Computed values

compound, symmetry, functional, remark, result
nickel scandium selenide NiSc2Se5, #164, r2SCAN+rVV10, -, crystallographic density Dx 5.19 g/cm³; energy above the lowest-energy combination of other phases 88 meV per atom; energy of cohesion 4.63 eV per atom; total density of states (TDOS) at EF 0.33 per eV per atom
Fe2CoAl intermetallic, #71, r²SCAN, -, crystallographic density Dx 6.92 g/cm³; energy above the lowest-energy combination of other phases 51 meV per atom; energy of cohesion 4.65 eV per atom; total density of states (TDOS) at EF 0.57 per eV per atom
amorphous Ga53Sn34Si13 oxide, -, r2SCAN+rVV10, a learned potential made the glass, dens. 5.395 g/cm³; modulus of elasticity in tension 113.606 GPa; cation coordination number (mean) 5.022; avg. bond length 1.940 Å; formation energy per atom -2.012 eV per atom
NaMn3Se6, P-3m1, r2SCAN+rVV10, -, crystallographic density Dx 5.31 g/cm³; energy above the lowest-energy combination of other phases 17 meV per atom; energy of cohesion 3.57 eV per atom; total density of states (TDOS) at EF 0.34 per eV per atom
tin selenide Sn3Se4, #14, r2SCAN+rVV10, -, crystallographic density Dx 6.003 g/cm³; mean nearest-neighbor separation 2.703 Å; a-axis length 7.165 Å; b-axis lattice constant 7.080 Å; cell length c 7.420 Å; conventional unit-cell parameter β 98.97 °
a-In18Sn10.7Al6.9Zn2.7O61.6, -, r2SCAN+rVV10, a learned potential made the glass, dens. 6.178 g/cm³; modulus of elasticity in tension 116.391 GPa; cation coordination number (mean) 5.449; avg. bond length 2.069 Å; formation energy per atom -2.006 eV per atom
SrGa2B2O7, #63, r²SCAN, -, crystallographic density Dx 4.29 g/cm³; energy above the lowest-energy combination of other phases 5 meV per atom; energy of cohesion 5.88 eV per atom
Ta2CuGa3, P63/mmc, GGA-PBEsol, -, crystallographic density Dx 12.14 g/cm³; energy above the lowest-energy combination of other phases -14 meV per atom; total density of states (TDOS) at EF 0.19 per eV per atom
a-Hf11.2Al10.9Si7.6Y6.5O63.8, -, r2SCAN+rVV10, a learned potential made the glass, mass density ρm 5.45 g/cm³
tantalum tungsten niobium phosphide TaW2NbP4, #187, r²SCAN, -, crystallographic density Dx 10.51 g/cm³; mean nearest-neighbor separation 2.480 Å; a-axis length 3.274 Å; cell length c 13.02 Å; ⟨d⟩ from the Nb site to its 6 NNs 2.528 Å
cesium bromide Cs18Br19, #2, r2SCAN+rVV10, -, crystallographic density Dx 4.51 g/cm³; energy above the lowest-energy combination of other phases 15 meV per atom; energy of cohesion 3.13 eV per atom
"amorphous antimony-tellurium-selenium (40 at.% Sb, 23 at.% Te and 37 at.% Se)", -, r2SCAN+rVV10, a learned potential made the glass, dens. 5.455 g/cm³; modulus of elasticity in tension 20.365 GPa; mean coordination number 2.607; avg. bond length 2.745 Å; formation energy per atom -0.113 eV per atom